First-principles data

With r²SCAN+U, we obtain for LiIn₂NpBr₆ (P2₁/c) a heat of formation of -1.42 eV per atom.